CsH$_2$PdRb (Cmcm) by LC-ωPBE (remark: doubtful: it includes the strain energy of another functional's geometry) → E$_{mix}$ (ref. Cs$_2$PdH$_2$ and Rb$_2$PdH$_2$, both I4/mmm) 5.223 meV/atom